When titanium carbide (100)/beryllium carbide (111) is calculated with r²SCAN+rVV10, the shortest nearest-neighbour distance across the interface is 1.94 Å and the interfacial dipole shift is 1.05 eV.
When aluminum(100)/copper cadmium tin sulfide (001) is calculated with r²SCAN+rVV10, the shortest nearest-neighbour distance across the interface is 2.50 Å and the interfacial dipole shift is -0.139 eV.
When Fm-3m Au(110) on Fd-3m Gd2Sn2O7(110) is calculated with r²SCAN+rVV10, the shortest nearest-neighbour distance across the interface is 2.17 Å and the interfacial dipole shift is 0.435 eV.
We ran r²SCAN+rVV10 on YMg(110)/calcium fluoride (110) and found that its shortest nearest-neighbour distance across the interface is 2.38 Å and its interfacial dipole shift is 2.90 eV.
When bismuth(0001)/InSiTe3(0001) is calculated with r²SCAN+rVV10, the shortest nearest-neighbour distance across the interface is 3.50 Å and the interfacial dipole shift is -0.368 eV.
When Fd-3m TiW(110) [bcc (110)] on I41/amd HfSiO4(101) is calculated with r²SCAN+rVV10, the shortest nearest-neighbour distance across the interface is 2.07 Å and the interfacial dipole shift is 2.33 eV.
When Pnma Ni2Si(001) on Ama2 Sr2GeSe4(010) is calculated with r²SCAN+rVV10, the shortest nearest-neighbour distance across the interface is 2.31 Å and the interfacial dipole shift is 1.73 eV.
We ran r²SCAN+rVV10 on Ta2Se3(10-1)/ZnPdF6(01-12) and found that its shortest nearest-neighbour distance across the interface is 1.95 Å and its interfacial dipole shift is -3.65 eV.
We ran r²SCAN+rVV10 on C2/m Ni3Sn4(100) on P63mc GaN(10-10) and found that its shortest nearest-neighbour distance across the interface is 1.90 Å.
We ran r²SCAN+rVV10 on CaPtO3(001)/boron phosphide (100) and found that its shortest nearest-neighbour distance across the interface is 1.30 Å.
We ran r²SCAN+rVV10 on ditantalum nitride (10-10)/aluminum nitride (11-20) and found that its shortest nearest-neighbour distance across the interface is 2.06 Å and its interfacial dipole shift is 0.14 eV.
When Ca4P2O(101)/silicon(111), coincidence cell 2 is calculated with r²SCAN+rVV10, the shortest nearest-neighbour distance across the interface is 2.28 Å.
When tetragonal yttrium disilicide (001)/bismuth oxyselenide (112) is calculated with r²SCAN+rVV10, the shortest nearest-neighbour distance across the interface is 1.68 Å.
We ran r²SCAN+rVV10 on lanthanum dihydride (110)/calcium scandate (001) and found that its shortest nearest-neighbour distance across the interface is 2.14 Å and its interfacial dipole shift is -0.42 eV.
When cobalt disilicide (110)/SiGe(110), coincidence cell 2 is calculated with r²SCAN+rVV10, the shortest nearest-neighbour distance across the interface is 2.27 Å and the interfacial dipole shift is 0.0402 eV.
We ran r²SCAN+rVV10 on cubic carbon(110)/niobium iron antimonide (110) and found that its shortest nearest-neighbour distance across the interface is 2.10 Å.